Calculated properties

Crystal & Symmetry & System & Theory & Remark & Result \\
\hline
ZrTiO4 & P1 & - & r2SCAN meta-GGA & signs depend on the cell's orientation & piezoelectric charge constant (d$_{11}$) 0.8 pC/N; piezoelectric charge constant (d$_{12}$) 0.1 pC/N; piezoelectric charge constant (d$_{13}$) -0.5 pC/N; piezoelectric charge constant (d$_{14}$) 1.8 pC/N; piezoelectric charge constant (d$_{15}$) 5.9 pC/N; piezoelectric charge constant (d$_{16}$) -9.9 pC/N \\
MnGeOTe & P2$_1$/m, #11 & - & HSE06 hybrid DFT & - & calculated energy band gap 1.31 eV \\
L21 NbRu$_2$Al & - & -0.8% [001] uniaxial strain & HSE06 hybrid DFT & - & lowest ω$_{opt}$(Γ) (< 0 if imaginary) 211.7 cm-1 \\
C4H14Ga2N2Se5 & C2/c & - & r2SCAN with spin–orbit coupling & - & spin splitting ΔE$_{VB}$ 0.00 meV; spin-splitting parameter α of the valence band 0.00 eV Å; conduction-electron spin splitting 0.00 meV; k-linear conduction-band spin-splitting coefficient 0.00 eV Å \\